Computed values

formula; space group; system; functional; remark; mean electron effective mass [m_e]
SiAsS; P-1; sheet, 4 layers; r2SCAN+D3(BJ); -; 0.39
Ag2ZnSeBr2; Cmc21; -; r2SCAN+rVV10; -; 0.22
C12H12Br2CdN2; C2/c; -; r2SCAN+rVV10; -; 4.90
CsAgPtF6; P312; -; r2SCAN; doubtful; 3.61